1. Rb2LiDyBr6 (Fm-3m), negative charge carriers (e⁻): r²SCAN + SOC Seebeck coefficient at 600 K and a carrier concentration of 1e+18 cm⁻³ -726 uV/K, Seebeck coefficient at 600 K and a carrier concentration of 1e+19 cm⁻³ -528 uV/K, Seebeck coefficient at 600 K and a carrier concentration of 1e+20 cm⁻³ -333 uV/K, Seebeck coefficient at 600 K and a carrier concentration of 1e+21 cm⁻³ -154 uV/K
2. InGa7As8 (F-43m), hole transport: HSE06 + SOC Seebeck coefficient at 600 K and a carrier concentration of 1e+18 cm⁻³ 548 uV/K, Seebeck coefficient at 600 K and a carrier concentration of 1e+19 cm⁻³ 352 uV/K, Seebeck coefficient at 600 K and a carrier concentration of 1e+20 cm⁻³ 178 uV/K, Seebeck coefficient at 600 K and a carrier concentration of 1e+21 cm⁻³ 72 uV/K
3. BaWO4 (P2_1/c), hole transport: HSE06 + SOC (remark: The holes are so heavy that they may hop rather than move in bands, which the calculation assumes) Seebeck coefficient at 600 K and a carrier concentration of 1e+18 cm⁻³ 760 uV/K, Seebeck coefficient at 600 K and a carrier concentration of 1e+19 cm⁻³ 562 uV/K, Seebeck coefficient at 600 K and a carrier concentration of 1e+20 cm⁻³ 364 uV/K, Seebeck coefficient at 600 K and a carrier concentration of 1e+21 cm⁻³ 174 uV/K
4. Li2AlO(BO3) (P21/c), holes: HSE06 + SOC (remark: The holes are so heavy that they may hop rather than move in bands, which the calculation assumes) Seebeck coefficient at 600 K and a carrier concentration of 1e+18 cm⁻³ 820 uV/K, Seebeck coefficient at 600 K and a carrier concentration of 1e+19 cm⁻³ 622 uV/K, Seebeck coefficient at 600 K and a carrier concentration of 1e+20 cm⁻³ 423 uV/K, Seebeck coefficient at 600 K and a carrier concentration of 1e+21 cm⁻³ 222 uV/K
5. Ag2MgP2S6 (C2/c), electrons: HSE06 + SOC Seebeck coefficient at 600 K and a carrier concentration of 1e+18 cm⁻³ -529 uV/K, Seebeck coefficient at 600 K and a carrier concentration of 1e+19 cm⁻³ -333 uV/K, Seebeck coefficient at 600 K and a carrier concentration of 1e+20 cm⁻³ -152 uV/K, Seebeck coefficient at 600 K and a carrier concentration of 1e+21 cm⁻³ -49 uV/K
6. TlSb4F13 (I-4), negative charge carriers (e⁻): r²SCAN + SOC Seebeck coefficient at 600 K and a carrier concentration of 1e+18 cm⁻³ -670 uV/K, Seebeck coefficient at 600 K and a carrier concentration of 1e+19 cm⁻³ -472 uV/K, Seebeck coefficient at 600 K and a carrier concentration of 1e+20 cm⁻³ -281 uV/K, Seebeck coefficient at 600 K and a carrier concentration of 1e+21 cm⁻³ -124 uV/K
7. Ge(SeO3)2 (P2_1/c), negative charge carriers (e⁻): HSE06 + SOC Seebeck coefficient at 600 K and a carrier concentration of 1e+18 cm⁻³ -585 uV/K, Seebeck coefficient at 600 K and a carrier concentration of 1e+19 cm⁻³ -387 uV/K, Seebeck coefficient at 600 K and a carrier concentration of 1e+20 cm⁻³ -199 uV/K, Seebeck coefficient at 600 K and a carrier concentration of 1e+21 cm⁻³ -73 uV/K
8. Ge7Si9 (Pm), negative charge carriers (e⁻): HSE06 + SOC Seebeck coefficient at 600 K and a carrier concentration of 1e+18 cm⁻³ -572 uV/K, Seebeck coefficient at 600 K and a carrier concentration of 1e+19 cm⁻³ -375 uV/K, Seebeck coefficient at 600 K and a carrier concentration of 1e+20 cm⁻³ -194 uV/K, Seebeck coefficient at 600 K and a carrier concentration of 1e+21 cm⁻³ -73 uV/K
9. PtAlTaO6 (P4_2nm), hole transport: r²SCAN + SOC Seebeck coefficient at 600 K and a carrier concentration of 1e+18 cm⁻³ 803 uV/K, Seebeck coefficient at 600 K and a carrier concentration of 1e+19 cm⁻³ 604 uV/K, Seebeck coefficient at 600 K and a carrier concentration of 1e+20 cm⁻³ 406 uV/K, Seebeck coefficient at 600 K and a carrier concentration of 1e+21 cm⁻³ 206 uV/K
10. CaAl2O4 (P63), electrons: HSE06 + SOC Seebeck coefficient at 600 K and a carrier concentration of 1e+18 cm⁻³ -477 uV/K, Seebeck coefficient at 600 K and a carrier concentration of 1e+19 cm⁻³ -282 uV/K, Seebeck coefficient at 600 K and a carrier concentration of 1e+20 cm⁻³ -112 uV/K
11. Ba3Ga2HfO8 (P-3m1), holes: HSE06 + SOC Seebeck coefficient at 600 K and a carrier concentration of 1e+18 cm⁻³ 786 uV/K, Seebeck coefficient at 600 K and a carrier concentration of 1e+19 cm⁻³ 588 uV/K, Seebeck coefficient at 600 K and a carrier concentration of 1e+20 cm⁻³ 389 uV/K, Seebeck coefficient at 600 K and a carrier concentration of 1e+21 cm⁻³ 192 uV/K
12. TbAgPb (P6_3mc), negative charge carriers (e⁻): r²SCAN + SOC (remark: The undoped crystal's own electrons and holes change the coefficient by 10 μV/K or more up to 10²¹ per cm³ at 300 K, up to 10²¹ at 600 K and up to 10²¹ at 900 K, and the second set's often at heavier doping and lower temperature too. Those values hang on the overlap, and on giving electrons and holes the same relaxation time. r2SCAN can close a real gap. In the DFT code and without spin-orbit coupling, HSE06 gives these bands no gap) Seebeck coefficient at 600 K and a carrier concentration of 1e+18 cm⁻³ -28 uV/K, Seebeck coefficient at 600 K and a carrier concentration of 1e+19 cm⁻³ -28 uV/K, Seebeck coefficient at 600 K and a carrier concentration of 1e+20 cm⁻³ -29 uV/K, Seebeck coefficient at 600 K and a carrier concentration of 1e+21 cm⁻³ -31 uV/K